DFT results

With r²SCAN, we obtain for NiSnTe (space group Pca21) a Ni-3d N(EF) per eV per Ni atom of 0.20, a Sn-5s N(EF) per eV per Sn atom of 0.027, a Sn-5p N(EF) per eV per Sn atom of 0.12, a Te-5s N(EF) per eV per Te atom of 0.009 and a Te-5p N(EF) per eV per Te atom of 0.23.
Calculations on Ru2GaGe (space group P4/mmm) with r²SCAN yield a Ru-4d N(EF) per eV per Ru atom of 0.75, a Ga-4s N(EF) per eV per Ga atom of 0.042, a Ga-4p N(EF) per eV per Ga atom of 0.093, a Ge-4s N(EF) per eV per Ge atom of 0.038 and a Ge-4p N(EF) per eV per Ge atom of 0.10.
Calculations on SrInGa (space group C2/m) with r²SCAN yield a Sr-4d N(EF) per eV per Sr atom of 0.23, an In-5s N(EF) per eV per In atom of 0.049, an In-5p N(EF) per eV per In atom of 0.17, a Ga-4s N(EF) per eV per Ga atom of 0.049 and a Ga-4p N(EF) per eV per Ga atom of 0.18.
With r²SCAN, we obtain for Mn2CoPtN (space group P4/mmm) a Mn-3d N(EF) per eV per Mn atom of 0.25, a Co-3d N(EF) per eV per Co atom of 0.79, a Pt-5d N(EF) per eV per Pt atom of 0.16 and a N-2p N(EF) per eV per N atom of 0.10.
With r²SCAN, we obtain for YPtGe2 (space group Cmcm) an Y-4d N(EF) per eV per Y atom of 0.38, a Pt-5d N(EF) per eV per Pt atom of 0.20, a Ge-4s N(EF) per eV per Ge atom of 0.048 and a Ge-4p N(EF) per eV per Ge atom of 0.20.
With r²SCAN, we obtain for Pd15Cu4Au (space group P4/mmm) a Pd-4d N(EF) per eV per Pd atom of 1.28, a Cu-3d N(EF) per eV per Cu atom of 0.15 and an Au-5d N(EF) per eV per Au atom of 0.22.
With r²SCAN, we obtain for Ba3Rh4Zn4 (space group I-43m) a Ba-5d N(EF) per eV per Ba atom of 0.039, a Rh-4d N(EF) per eV per Rh atom of 0.096 and a Zn-3d N(EF) per eV per Zn atom of 0.002.
With r²SCAN, we obtain for La3PdGa10 (space group Pmmm) a La-5d N(EF) per eV per La atom of 0.55, a La-4f N(EF) per eV per La atom of 0.082, a Pd-4d N(EF) per eV per Pd atom of 0.12, a Ga-4s N(EF) per eV per Ga atom of 0.041 and a Ga-4p N(EF) per eV per Ga atom of 0.19.
With r²SCAN, we obtain for MgNb4Se8 (space group C2/m) a Nb-4d N(EF) per eV per Nb atom of 0.095 and a Se-4p N(EF) per eV per Se atom of 0.015.
With r²SCAN, we obtain for La2Cu4Ga3Ge (space group P-4m2) a Ge-4p N(EF) per eV per Ge atom of 0.27.
Calculations on W5Sb4 (space group I4/m) with r²SCAN yield a W-5d N(EF) per eV per W atom of 0.77, a Sb-5s N(EF) per eV per Sb atom of 0.022 and a Sb-5p N(EF) per eV per Sb atom of 0.12.
With r²SCAN+U+rVV10, we obtain for CsNiFe2Cl8 (space group C2/m) a Ni-3d N(EF) per eV per Ni atom of 0.031, a Fe-3d N(EF) per eV per Fe atom of 3.03 and a Cl-3p N(EF) per eV per Cl atom of 0.22.